Computed values

Task: estimate the r²SCAN result for RhSbSe (space group P2$_1$3).
Answer: electron effective mass 1.90 m_e

Q: What does r²SCAN give for intermetallic Ti$_5$Fe$_4$In (space group P4/mmm)?
A: The electrons per atom (filled shells, In 5p) is 2.6 and the band centre from the Fermi level (filled shells, In 5p) is -3.08 eV.

Q: What does r²SCAN give for SiC (space group Imm2)?
A: The lowest optical phonon at the zone centre (negative if imaginary) is 268.2 cm⁻¹.

Task: estimate the r²SCAN result for PbSb2O6 (space group P-31m) (at 300 K).
Answer: frequency below which heat is carried in 100 nm grains (50%) 120 cm-1 and frequency below which heat is carried in 100 nm grains (90%) 317 cm-1

Task: estimate the r²SCAN result for Sr$_2$Eu(PO$_4$)$_2$ (space group R-3m).
Answer: electron effective mass 0.48 m_e

Q: What does LDA give for ordered In$_{0.75}$Al$_{0.25}$Sb$_{0.75}$P$_{0.25}$ (space group P3m1)?
A: The density of states within about 0.2 eV of the Fermi level is 0.049 states/eV per atom.

Task: estimate the r²SCAN result for Co$_4$GeB (space group Pnma) (remark: the magnetic order is undecided).
Answer: magnetic moment 0.0 μB/atom

Task: estimate the r²SCAN with HSE06 band edges result for substitutional Sb on the Sn site in Cu$_2$ZnSnSe$_3$S (space group P1).
Answer: emission width at 300 K (hole capture at charge 0) 0.18 eV

Task: estimate the PBEsol result for nickel cobalt selenide (NiCoSe$_4$) (space group P2$_1$/c).
Answer: bulk modulus 119 GPa

Task: estimate the HSE06 result for terbium magnesium sulfide (Tb$_2$MgS$_4$) (space group Fd-3m) (remark: 4f levels left out).
Answer: calculated band gap 2.6 eV

Task: estimate the r²SCAN+rVV10 with HSE06 band edges result for hexagonal AlB$_2$(0001) deposited on tetragonal Si$_3$Ge(112) [diamond structure (110)] (remark: this method failed a lab check: a barrier's change between two metals on one substrate).
Answer: electron barrier 0.356 eV and hole barrier 0.469 eV

Q: What does mBJ give for cesium potassium palladium hydride (CsKPdH$_2$) (space group I4mm)?
A: The electron effective mass is 0.49 m_e.